Li2CdZnP2 in R3m / r2SCAN / mass per unit volume: 4.09 g cm⁻³ / formation energy with respect to competing phases: 17 meV/atom / atomisation energy per atom: 2.68 eV atom⁻¹
beta-CrPO4 in Cmcm / r2SCAN+U / mass per unit volume: 3.93 g cm⁻³
In4As2Se3 in Imm2 / r2SCAN / mass per unit volume: 5.23 g cm⁻³ / formation energy with respect to competing phases: 11 meV/atom / atomisation energy per atom: 3.09 eV atom⁻¹
Mo4CoB3 (molybdenum cobalt boride) in I4/mcm / r2SCAN / mass per unit volume: 9.01 g cm⁻³ / formation energy with respect to competing phases: 48 meV/atom / atomisation energy per atom: 6.10 eV atom⁻¹ / DOS(EF): 0.40 per eV per atom
SrV2(P2O7)2 in P-1 / r2SCAN+U / mass per unit volume: 3.44 g cm⁻³ / formation energy with respect to competing phases: -20 meV/atom
MoFeGa6 in Pmn21 / r2SCAN / mass per unit volume: 6.65 g cm⁻³ / formation energy with respect to competing phases: 96 meV/atom / atomisation energy per atom: 3.47 eV atom⁻¹ / DOS(EF): 0.05 per eV per atom
NaAg4P2 (sodium silver phosphide) in Cmmm / r2SCAN+rVV10 / mass per unit volume: 6.88 g cm⁻³ / formation energy with respect to competing phases: 63 meV/atom / atomisation energy per atom: 3.10 eV atom⁻¹ / DOS(EF): 0.17 per eV per atom
MnSe (manganese selenide) in P-3m1 / r2SCAN+rVV10 / mass per unit volume: 4.59 g cm⁻³ / formation energy with respect to competing phases: 66 meV/atom / atomisation energy per atom: 3.95 eV atom⁻¹; vs experimental value: MnSe (cubic, Fm-3m): density 5.45 g/cm³ (298 K); MnSe (α, Fm-3m): cohesive energy 3.615 eV per atom (298 K, mass spectrometry)
AgMn3CrSe5 (silver manganese chromium selenide) in R3m / r2SCAN / mass per unit volume: 5.82 g cm⁻³ / formation energy with respect to competing phases: 52 meV/atom / atomisation energy per atom: 3.62 eV atom⁻¹ / DOS(EF): 0.17 per eV per atom
CsICl2 in R-3m / rev-vdW-DF2 / mass per unit volume: 3.96 g cm⁻³ / formation energy with respect to competing phases: -44 meV/atom; vs experimental value: density 3.86 g/cm³
LaW2O6 in P4/mmm / r2SCAN / mass per unit volume: 8.31 g cm⁻³ / formation energy with respect to competing phases: 97 meV/atom / atomisation energy per atom: 6.72 eV atom⁻¹ / DOS(EF): 0.13 per eV per atom
RbTl3Br3Cl in Pm-3m / r2SCAN / mass per unit volume: 5.42 g cm⁻³ / formation energy with respect to competing phases: 21 meV/atom / atomisation energy per atom: 2.80 eV atom⁻¹
Na3YCl6 (sodium yttrium chloride) in R-3 / r2SCAN+rVV10 / mass per unit volume: 2.38 g cm⁻³ / formation energy with respect to competing phases: 15 meV/atom / atomisation energy per atom: 3.92 eV atom⁻¹
Ba2SnWO6 (barium tin tungsten oxide) in R3 / r2SCAN / mass per unit volume: 6.61 g cm⁻³ / formation energy with respect to competing phases: 145 meV/atom / atomisation energy per atom: 5.75 eV atom⁻¹
Sr2Cd2P2Te in R-3m / r2SCAN+rVV10 / mass per unit volume: 5.15 g cm⁻³ / formation energy with respect to competing phases: 22 meV/atom / atomisation energy per atom: 3.40 eV atom⁻¹
Cr2S3 (chromium sulfide) in Pbcn / r2SCAN / mass per unit volume: 4.00 g cm⁻³ / formation energy with respect to competing phases: 45 meV/atom / atomisation energy per atom: 4.17 eV atom⁻¹; vs experimental value: Cr2S3 (phase not stated): density 3.8 g/cm³ (at STP), cohesive energy 4.05 eV per atom (heats of formation)